Calculated properties

We ran r2SCAN meta-GGA on MnPdP in No. 129 and found that its volume is 13.3 A^3/atom.